First-principles data

Formula, Space group, System, Functional, Cell volume per atom [Å^3/atom]
Rb2Na2P2Se6, "C2/m, #12", -, r2SCAN+rVV10, 29.9
Zn4S2SeTe, P-4m2, -, PET-OMat-S (machine-learned potential), 23.2
TaIr6InB, F-43m, -, DFT (r2SCAN), 14.3
Ta4Ni3Si2, "P-62m, #189", -, DFT (r2SCAN), 14.3
Hg2PBr, Pmma, -, r2SCAN+rVV10, 28.5
LiBaP, "P6_3/mmc, #194", -, DFT-PBEsol, 24.7
PbHgS2, "P3m1, #156", -, DFT-PBEsol, 29.5
Ba2Ag4InGe3, P-4m2, -, DFT (r2SCAN), 23.9
TiV11B8C4, "Cmmm, #65", -, DFT (r2SCAN), 9.2
ZrTiIr4Cu2, "P4/mmm, #123", 8 GPa, DFT-PBEsol, 13.7
ZnFe2Cl8, C2/m, -, r2SCAN+U+rVV10, 25.2
PuI3Br, Imma, -, r2SCAN+rVV10, 41.9